Calculated properties

HSE predicts that PtIn10S10 (space group Pbam, no. 55) has a calculated least direct gap of 0.35 eV, a calculated band gap with spin-orbit coupling of 0.33 eV and a calculated least direct gap with spin-orbit coupling of 0.33 eV.
SG4 gives NbW5 (space group P-3m1, no. 164) a volume of 16.0 Å³ per atom.
r²SCAN gives Ti6NbMo2 (space group P-3m1, no. 164) a mean Bader basin volume (Ti) of 13.0 Å³, a mean Bader basin volume (Nb) of 26.9 Å³ and a mean Bader basin volume (Mo) of 22.8 Å³.
Experiment gives BPO4 (P3121) a density of 3.069 g/cm³ (quartz type, X-ray density). r2SCAN+rVV10 gives quartz-type BPO4 a density of 3.11 g/cm³, an energy above competing phases of 18 meV/atom and a cohesive energy of 6.04 eV/atom.
r²SCAN predicts that a (100) slab of BaInP (about 8 Å thick (on the ordered crystal's own axes), with Sr for the outermost Ba) has a calculated band gap of 0.00 eV.
HSE predicts that the (11-20) surface of MgCdSeS (space group R3m) (ending in MgCdSeS over MgCdSeS, from the bulk band edges) has a surface ionization energy of 6.21 eV.
HSE06 + spin-orbit coupling gives hole transport in rhombohedral BaTiO3 a highest power factor over relaxation time (300 K) of 37 ×10¹⁰ W/(m K² s), a highest power factor over relaxation time (600 K) of 68 ×10¹⁰ W/(m K² s) and a highest power factor over relaxation time (900 K) of 90 ×10¹⁰ W/(m K² s).
r²SCAN gives BaMg2In3 (space group Cmcm, no. 63) an interband ε2 (0.5 eV) of 60, an interband ε2 (0.75 eV) of 41, an interband ε2 (1 eV) of 29, an interband ε2 (1.25 eV) of 34, an interband ε2 (1.5 eV) of 37 and an interband ε2 (2 eV) of 26.
r²SCAN predicts that Pt3Si (space group P21/m, no. 11) has a mean Bader charge (Pt) of -0.52 e and a mean Bader charge (Si) of 1.56 e.
r2SCAN+rVV10 with HSE06 band edges gives a Te vacancy (VTe) in InSiTe3 (space group C2/m, no. 12) (site 4i at 0.25 0 0.26) a unpaired electrons (charge +2) of 0.00, a unpaired electrons (charge +1) of 1 and a unpaired electrons (charge 0) of 0.00.
HSE predicts that diffusion of Hf-site Al via Hf vacancies in monoclinic HfO2 (charge state -5) (remark: The guest and the vacancy have formal charges of one sign, so they may repel, and be kept together only by the definition) has a migration barrier (along [0 0 1]) of 2.15 eV and a top of the highest hop in which the guest moves of 1.33 eV.
r2SCAN+rVV10 gives the titanium(10-11)/ML antimonene junction (remark: the sheet didn't stay whole) a unrelaxed work of separation of 3.71 J/m², a spacing of 1.97 Å, a work function of the contact of 4.14 eV and a change of vacuum level on adding the sheet of 0.0916 eV.
r²SCAN predicts that YSc2Ga (space group Cmcm, no. 63) has a field gradient Vzz (Ga) of 7.39 ×10²¹ V/m², a field gradient's asymmetry (Ga) of 0.16, a quadrupole coupling size (Ga) of 30.5 MHz and a highest NQR line (Ga) of 15.3 MHz.
r2SCAN+rVV10 predicts that TiMnTe4 (space group P-3m1, no. 164) (+2.25% shear strain between [11-20] and [0001]) has a lowest optical phonon at the zone centre (negative if imaginary) of 19.16 cm⁻¹.
B3LYP predicts that Mg2Zn2STe3 (space group Cm, no. 8) has a calculated band gap of 2.38 eV.
r²SCAN predicts that YGe3 (space group P-62m, no. 189) has a volume of 23.4 Å³ per atom.